| formula | symmetry | case | theory | remark | result |
|---|---|---|---|---|---|
| intermetallic ZrPt4Sn | F-43m, cubic | fixed ZrNi4Sn cell | hybrid DFT (HSE06) | without LO-TO splitting | highest optical phonon frequency at Γ 446 cm⁻¹ |
| InGaAs2 | - | (110) film, about 8 Å thick, with P for the outermost As | DFT-PBEsol | - | calculated electronic band gap 1.09 eV |
| RhO(OH) | Pmn21, orthorhombic | - | DFT (r2SCAN) | - | specific heat at constant volume at 298 K 0.395 J/g·K |
| barium strontium magnesium antimonide BaSrMgSb2 | Cmc21, orthorhombic | n-type carriers | HSE06 + spin-orbit coupling | - | thermoelectric power (TEP) at 300 K with doping of 1e+18 per cubic centimetre -371 μV K⁻¹; thermoelectric power (TEP) at 300 K with doping of 1e+19 per cubic centimetre -184 μV K⁻¹; thermoelectric power (TEP) at 300 K with doping of 1e+20 per cubic centimetre -55 μV K⁻¹ |
| SnTe2Se6 | C2/m, monoclinic | calculated at 300 K | r²SCAN+rVV10 | - | median phonon group velocity (heat-carrying modes, minimum-κ direction) 1.2 km s⁻¹; median lifetime of phonons carrying heat along the worst-conducting direction 37 ps |
| Sr2SeS | R-3m, rhombohedral | - | r²SCAN+rVV10 | - | average Bader volume of Sr 19.2 Å^3; average Bader volume of Se 40.2 Å^3; average Bader volume of S 36.5 Å^3 |
| Al2MoSe4 | P-1 | - | r²SCAN+rVV10 | - | calculated density 4.75 g/cc; energy above the lowest-energy combination of other phases 75 meV per atom; cohesion energy 4.27 eV atom⁻¹ |
| cesium lithium aluminum fluoride Cs2LiAl3F12 | R-3m, rhombohedral | n-type carriers | HSE06 + spin-orbit coupling | - | thermoelectric power (TEP) at 600 K with doping of 1e+18 per cubic centimetre -494 μV K⁻¹; thermoelectric power (TEP) at 600 K with doping of 1e+19 per cubic centimetre -299 μV K⁻¹; thermoelectric power (TEP) at 600 K with doping of 1e+20 per cubic centimetre -124 μV K⁻¹ |
| yttrium boride YB2 | I4/mmm, tetragonal | - | OFR2 | - | E_form 0.24 eV atom⁻¹ |
| LaPd2AsP | P4/nmm, tetragonal | - | DFT (r2SCAN) | - | plasma frequency ωp 3.95 eV; vF,rms 5.89 ×10⁵ m/s; electrical resistivity times electron MFP 19.4 ×10⁻¹⁶ Ω m²; lowest Drude plasma frequency 2.86 eV; maximum Drude plasma frequency 4.40 eV; electrical resistivity times electron mean free path (ρ·λ) for transport along the best axis 15.2 ×10⁻¹⁶ Ω m² |
| calcium niobium oxide CaNb2O4 | Pbcm, orthorhombic | nitrogen-for-oxygen substitution (N_O), atomic position 8e: 0.01, 0.14, 0.5 | r²SCAN with HSE06 band edges | - | (0/−) level relative to the valence band maximum 0.07 eV; (0/−) level's depth below the conduction band minimum 2.02 eV |
| AuTe2F(20-1) surface | Cm, monoclinic | terminated by Te over Au | r²SCAN+rVV10 | - | work function Φ 3.76 eV |
| intermetallic Mg5In2 | Ibam, orthorhombic | - | DFT (r2SCAN) | - | pressure coefficient of the highest-frequency mode 9.6 cm-1/GPa; mode Grüneisen parameter γ of the highest optical phonon 1.53; lowest mode gamma of vibrations at 50 cm-1 or higher 1.1; B 45 GPa |
| intermetallic Ca4RhAg | C2/c, monoclinic | - | DFT (r2SCAN) | - | electronic DOS at the Fermi energy 0.55 per eV per atom |
| zincblende ZnSe | F-43m, cubic | complex of an aluminum-for-zinc substitution and a selenium vacancy (Al_Zn–V_Se) | hybrid DFT (HSE06) | - | binding energy of the complex (positive means attraction) for Fermi energy at the valence band edge -1.38 eV; binding energy of the complex (positive means attraction) for Fermi energy at mid-gap -0.46 eV |
| intermetallic CaAu2Ga6 | P4/mmm, tetragonal | - | DFT (r2SCAN) | - | CIELAB lightness 92; a* value 0.00; b* coordinate in CIELAB colour space 1; C*ab 1 |
| RbLiSb2Se4 | Cmcm, orthorhombic | - | r²SCAN+rVV10 | - | rubidium 4p occupation number per atom 6.0; mean energy of the filled rubidium 4p states measured from the valence band edge -11.00 eV; antimony 5s occupation number per atom 1.9; mean energy of the filled antimony 5s states measured from the valence band edge -8.58 eV; antimony 5p occupation number per atom 2.4; selenium 4p occupation number per atom 4.7 |
| Ag2GeTe3 | Cc, monoclinic | n-type carriers | r²SCAN + spin-orbit coupling | The undoped crystal's own electrons and holes change the coefficient by 10 μV/K or more up to 10¹⁸ per cm³ at 300 K, up to 10¹⁹ at 600 K and up to 10²⁰ at 900 K, and the second set's often at heavier doping and lower temperature too. Those values hang on the gap, and on giving electrons and holes the same relaxation time. r2SCAN usually makes a gap too narrow. HSE06 gives these bands a gap of 0.27 eV | thermoelectric power (TEP) at 900 K with doping of 1e+18 per cubic centimetre -26 μV K⁻¹; thermoelectric power (TEP) at 900 K with doping of 1e+19 per cubic centimetre -55 μV K⁻¹; thermoelectric power (TEP) at 900 K with doping of 1e+20 per cubic centimetre -171 μV K⁻¹; thermoelectric power (TEP) at 900 K with doping of 1e+21 per cubic centimetre -84 μV K⁻¹ |
| intermetallic RuAuAl2 | P4/mmm, tetragonal | - | DFT (r2SCAN) | - | electronic DOS at the Fermi energy 0.26 per eV per atom |
| Al3.75Ru0.25C3 | R-3m, rhombohedral | random mixed crystal | hybrid DFT (HSE06) | - | calculated electronic band gap 0.97 eV |
| Si0.75Ba0.25O0.683N0.711 glass | - | - | r²SCAN+rVV10 | a learned potential made the glass | minimum thermal conductivity κ_min at 300 K from the Cahill model 1.0 W/(m·K); high-temperature limit of the Cahill-Pohl minimum thermal conductivity 1.2 W/(m·K); longitudinal sound velocity 5.79 km s⁻¹; transverse acoustic velocity 3.25 km s⁻¹ |
| TiMnCoSi | F-43m | - | hybrid DFT (HSE06) | - | calculated electronic band gap 1.53 eV |
| cesium magnesium gallium fluoride CsMgGaF6 | Imma, orthorhombic | - | DFT (r2SCAN) | - | energy offset between the first and second valence bands 0.00 eV |
| Sr(AsF6)F | P-1, triclinic | - | DFT (r2SCAN) | - | elastic modulus c24 1.6 GPa; elastic modulus c25 1.1 GPa; elastic modulus c26 5.2 GPa; elastic modulus c34 -1.1 GPa; elastic modulus c35 -7.9 GPa; elastic modulus c36 1.5 GPa |